DFT results

AM05 predicts that Pd$_2$YMg$_2$ (#139) has a cell volume (10 atoms) of 198.0 Å³.
PET-OMat-S (machine-learned potential) predicts that Ga$_3$InSb$_4$ (#215) has a cell volume of 253.1 Å³, a number of formula units Z of 1 and a volume per atom of 31.63 Å³.
HSE06 predicts that Ca3GeO (Pnma) has a unit cell volume (Z = 4) of 420.8 Å³ and a volume per atom of 21.04 Å³.
HSEsol predicts that TlCd2Cl5 (P-3m1) has a conventional cell volume (Z = 4) of 896.0 Å³.
PBEsol predicts that TaTiCN (#156) has a conventional cell volume (4 atoms) of 40.79 Å³.
r²SCAN predicts that MoW$_3$C$_4$ (#187) has a cell volume V of 83.16 Å³, a number of formula units Z of 1 and a volume per atom of 10.40 Å³.
r2SCAN+D3 gives CdSr$_2$Cl$_4$F$_2$ (#115) a volume of the conventional unit cell (9 atoms) of 200.7 Å³ and a volume per atom of 22.30 Å³.
r²SCAN predicts that Ca2AgZn (P4/mmm) has a volume of the unit cell of 98.86 Å³ and a number of atoms in the cell of 4.
PBEsol gives Sc3RuGa3Ge2 (P-62m) a unit cell volume of 152.7 Å³, a number of formula units Z of 1 and a volume per atom of 16.97 Å³.
MACE-MPA-0 (machine-learned potential) predicts that ZrTiSi$_2$ (#26) has a volume of the conventional unit cell of 130.9 Å³, a number of formula units Z of 2 and a volume per atom of 16.36 Å³.
PBEsol predicts that CaSr3S4 (Cmmm) has a volume of the unit cell of 408.6 Å³ and a number of formula units Z of 2.
rVV10 gives Ti4PtS5Se5 (P3m1) a cell volume (Z = 1) of 317.1 Å³.
r2SCAN+rVV10 predicts that YErSeO$_6$ (#19) has a cell volume (36 atoms) of 434.2 Å³.
r²SCAN gives α-CsReO4 (I41/amd) a cell volume of 515.0 Å³, a number of atoms in the cell of 24 and a volume per atom of 21.46 Å³.
HSE03 gives Ni2CuIn (P4/mmm) a unit cell volume of 52.38 Å³ and a number of formula units Z of 1.
r²SCAN predicts that In$_{12}$ZrLa$_3$ (#123) has a unit cell volume of 413.9 Å³ and a number of formula units Z of 1.
r2SCAN+rVV10 predicts that rock-salt SnSe (Fm-3m) has a unit cell volume of 213.5 Å³ and a number of atoms in the cell of 8.
rev-vdW-DF2 gives GeBiInS$_4$ (#160) a cell volume (hexagonal axes, Z = 3) of 486.2 Å³ and a volume per atom of 23.15 Å³.
Stillinger-Weber (force field) gives CdZnSSe (P3m1) a unit cell volume of 188.5 Å³ and a number of formula units Z of 2.
r²SCAN gives LuRaSi$_4$N$_7$ (#186) a unit cell volume (Z = 2) of 311.7 Å³ and a volume per atom of 11.99 Å³.
HSE06+D3 predicts that BeIF (#14) has a unit cell volume (Z = 4) of 266.5 Å³.
PBEsol gives LiRhCa$_2$N (#123) a cell volume V of 94.43 Å³ and a number of formula units Z of 1.
r²SCAN predicts that VZrSi$_4$ (#22) has a unit cell volume (Z = 4) of 350.9 Å³.
r²SCAN predicts that Mg3ZnS3Se (Pmm2) has a volume of the unit cell (8 atoms) of 180.8 Å³ and a volume per atom of 22.60 Å³.
r²SCAN gives GaInAsP (#115) a volume of the unit cell of 193.4 Å³, a number of formula units Z of 2 and a volume per atom of 24.18 Å³.
r²SCAN gives Cr$_2$BaTe$_4$ (#166) a volume of the conventional unit cell (hexagonal axes) of 642.0 Å³ and a number of atoms in the cell of 21.
optB88-vdW predicts that Zn$_2$CdMgTe$_4$ (#38) has a unit-cell volume (16 atoms) of 522.8 Å³.
HSE06 predicts that MgSrCl$_4$ (#65) has a unit cell volume of 330.1 Å³ and a number of formula units Z of 2.
r²SCAN predicts that Be$_3$CdS$_3$Se (#25) has a unit-cell volume of 139.9 Å³, a number of formula units Z of 1 and a volume per atom of 17.49 Å³.
PBEsol gives TiHf$_3$La$_4$O$_{14}$ (#166) a volume of the conventional unit cell (hexagonal axes) of 895.2 Å³ and a number of formula units Z of 3.
r²SCAN predicts that VTiSi$_2$ (#47) has a conventional cell volume (Z = 1) of 54.32 Å³ and a volume per atom of 13.58 Å³.
MACE-MPA-0 (machine-learned potential) gives Ga$_5$BN$_3$P$_3$ (#8) a volume of the unit cell (Z = 2) of 347.8 Å³ and a volume per atom of 14.49 Å³.